Simulation summary

monoclinic K2CuGa3Se6 (#15), geometry optimized at the r²SCAN+rVV10 level
functional: an optimally tuned hybrid with spin-orbit coupling
calculated band gap: 3.08 eV

VH2(111)/Ca2Al2O5(010)
functional: r2SCAN+rVV10 with HSE06 band edges
remark: this method failed a lab check: a barrier's change between two metals on one substrate
electron barrier: 1.94 eV
hole barrier: 3.35 eV

BaCaMgTe3 (Cmcm), holes
functional: HSE06 with spin–orbit coupling
highest power factor over relaxation time (with a coefficient of at least 100 microvolt per K, 300 K): 4.7 ×10¹⁰ W/(m K² s)

orthorhombic K2LiMnP2 (#72)
functional: r2SCAN
resistivity times mean free path along worst axis: 346 ×10⁻¹⁶ Ω m²
spin polarisation of current: 100 %

trigonal Ta2NbV3C3 (#156)
functional: r2SCAN+D3(BJ)-ATM
formation energy: -0.59 eV per atom

Ba2Ag4Sn3Bi (P-4m2), neutral Ag-on-Sn antisite (5-fold site), 30-atom cell, from the pure elements
functional: r2SCAN
formation energy: 0.83 eV

L12 Fe3Al (Pm-3m)
functional: HSE03
magnetic moment: 1.92 μB per atom
expt.: Fe3Al (Fm-3m): saturation moment per atom 1.3 μB

orthorhombic Am4Pd3Cu (#25)
functional: r2SCAN
sizes of spin moments (with spin-orbit coupling, Am): 6.20 μB
net spin moment (with spin-orbit coupling): 27.34 μB per formula unit

beta-Ga2O3 (C2/m), Si on O's site, site 4i at 0.5 0 0.76
functional: r2SCAN with HSE06 band edges
remark: further charges may be stable
zero phonon line (hole capture at charge +2): 2.53 eV
relaxation energy (hole capture at charge +2): 1.15 eV
mean phonon energy (hole capture at charge +2): 57 meV
lower bound on the Huang Rhys factor (hole capture at charge +2): 20.0
classical barrier to nonradiative capture (hole capture at charge +2): 0.41 eV
emission peak if radiative (hole capture at charge +2): 1.38 eV

CeTe3 (Cmcm)
functional: r2SCAN+rVV10
site moments (Ce): 0.86 μB

tetragonal Ca3In2O6 (#139)
functional: mBEEF
remark: doubtful: it includes the strain energy of another functional's geometry
formation energy: -2.36 eV per atom

monoclinic Cs3RbHg2Sn2 (#6)
functional: r2SCAN
distance to the next valence band: 0.50 eV

tetragonal Ga2TeS4 (#87), hole-type charge carriers
functional: r2SCAN with spin–orbit coupling
highest power factor over relaxation time (with a coefficient of at least 100 microvolt per K, 300 K): 8.1 ×10¹⁰ W/(m K² s)

orthorhombic FeZr6Cl14 (#64)
functional: r2SCAN+rVV10
shear modulus: 15.1 GPa
Young's modulus: 37.7 GPa
Poisson ratio: 0.25
density: 3.40 g/cm³
hydrostatic bulk modulus: 24.7 GPa
universal anisotropy index: 0.71

AlAsO4 (P6222)
functional: r2SCAN
formation energy: -2.14 eV per atom
expt.: AlAsO4 (P3121): formation enthalpy -1431.1 kJ/mol (298.15 K)

hexagonal NaCu3Hf2O6 (#193)
functional: r2SCAN+U
magnetic moment: 0.00 μB per atom

monoclinic Gd2MoO6 (#15), (42-1)-oriented surface
functional: r2SCAN
surface energy: 0.83 J/m²

Ruddlesden-Popper Sr2ZrO4 (#139)
functional: r2SCAN
density: 5.07 g/cm³
energy above competing phases: 34 meV/atom
cohesive energy: 6.33 eV/atom

CuAl2AsSe2 (I-4m2)
functional: AFQMC on cohesion (with the RPA's size correction)
cohesive energy by AFQMC: 3.901 eV per atom
share of the cohesive energy that comes from correlation: 41 %

beta-SrCN2, phosphorus at the nitrogen position
functional: r2SCAN with HSE06 band edges
unpaired electrons (charge +1): 1
unpaired electrons (charge 0): 0.00

monoclinic SnPt2S2Se4 (#5)
functional: optB86b-vdW
calculated smallest direct gap: 0.774 eV

monoclinic AgSe2Br (#14)
functional: r2SCAN+rVV10
field gradient Vzz (Ag): 2.89 ×10²¹ V/m²
field gradient's asymmetry (Ag): 0.74
field gradient Vzz (Br): -17.6 ×10²¹ V/m²
field gradient's asymmetry (Br): 0.39
quadrupole coupling size (Br): 132 MHz
highest NQR line (Br): 67.5 MHz

tetragonal Zr4NiAg (#124)
functional: r2SCAN
interband ε2 (3 eV): 13
interband ε2 (5 eV): 7.6

orthorhombic Gd2IrO6 (#19)
functional: HSE06
calculated least direct gap: 2.23 eV